Calculated properties

Calculations on MgHfPt in P4/nmm with r2SCAN yield a Hf 5d partial density of states at the Fermi level per eV per Hf atom of 0.96 and a Pt 5d partial density of states at the Fermi level per eV per Pt atom of 0.15.

Calculations on PdF2 in P21/c with r2SCAN yield a mh* (∥ b) of 2.5 m0, an effective mass of holes at 5° to the a-axis of 3.8 m0 and a hole mass 5° off the ab-plane normal of 12 m0.

With r2SCAN with HSE06 band edges, we obtain for O vacancy in SrCu2O2 in I41/amd (in the growth that favours it most) (remark: further charges may be stable) a midgap formation energy of 2.59 eV.

Calculations on Zr2CuH2 in I4/mmm (on the lattice of Zr2PdH2) with PBEsol yield a frequency of the lowest Γ-point optical mode (negative values denote imaginary frequencies) of 127.5 cm-1.

With TPSS, we obtain for TiNbGaAl in Pmmm a calculated band gap of 0.0 eV.

With r2SCAN, we obtain for SrRuAl11 in C2/m a rigidity modulus of 49.9 GPa, a modulus of elasticity of 126 GPa, a lateral contraction ratio ν of 0.26, a calculated density of 3.60 g cm⁻³, a bulk modulus B of 86.6 GPa and a universal anisotropy index A^U of 0.37.

With r2SCAN, we obtain for Ba8Au3N in C222 a calculated energy gap including spin-orbit interaction of 0.00 eV.

Calculations on RbLaPbF6 in P3 (on the lattice of CsLaPbF6) with HSE06 yield a calculated band gap of 6.5 eV.

Calculations on K3Si(NO3)F6 in P63/mmc with r2SCAN yield a mean polar LO phonon energy of 36 meV.

Calculations on Fe2Si3 in P-4c2 with r2SCAN shifted to the HSE06 gap yield an ordinary refractive index at 589 nm of 5.37 and an index of refraction for c-polarized light (589 nm) of 6.21.

With r2SCAN, we obtain for Mn2Rh5Cu in I4/mmm (at 8 GPa) (remark: not the ground state) a density of electronic states g(E) within roughly 0.4 eV on either side of the Fermi level of 1.043 states/eV per atom, a spin polarization near EF of -3.00 % and a maximum local spin moment of 3.549 Bohr magnetons.

With r2SCAN, we obtain for a film, in (11-20) orientation, of HfTiNi2 (about 8 Å thick (on the ordered crystal's own axes), with Pt for the outermost Ni) an E_vac − EF of 4.2 eV.

With r2SCAN+U and HSE06, we obtain for RbAg2FeV2O8 in P-3 a vibrational frequency with the highest IR intensity of 729 cm-1, an IR intensity of the most intense mode of 6853 km/mol, a sum of IR intensities of 13589 km/mol and a maximum polar LO phonon wavenumber of 968 cm-1.

With HSE06, we obtain for Sc2CrHfS6 in R3 a calculated smallest valence-to-conduction band separation at the same k-point of 1.56 eV and a calculated energy gap including spin-orbit interaction of 1.51 eV.

With r2SCAN, we obtain for Ba3SrRhO6 in R-3c (at 600 K) an a-axis lattice thermal conductivity of a single 100 nm grain of 1.5 W m⁻¹ K⁻¹, a lattice contribution to the thermal conductivity along b within one grain of size 100 nm of 1.5 W m⁻¹ K⁻¹ and a lattice contribution to the thermal conductivity along c within one grain of size 100 nm of 2.2 W m⁻¹ K⁻¹.

Calculations on melt-quenched amorphous Al0.9Si0.1O0.997N0.369 with r2SCAN+rVV10 (remark: a learned potential made the glass) yield a harmonic specific heat at 500 K of 1.01 J/g·K and a harmonic specific heat at 600 K of 1.06 J/g·K.